Computed values

r²SCAN predicts that La2Si4CN6 in Pnma has an electron effective mass along [010] of 0.74 m_0, an electron effective mass along a of 1.7 m_0 and an electron effective mass me* along the c direction of 4.5 m_0.

r2SCAN+rVV10 predicts that C32H26N2O2S4 in P-1 has an electron effective mass in a direction tilted 7 degrees from the c axis of 3.2 m_0, an effective mass of electrons at an angle of 2° to the crystallographic b axis of 11 m_0 and a CB effective mass me* at 7° from the a* direction of 36 m_0.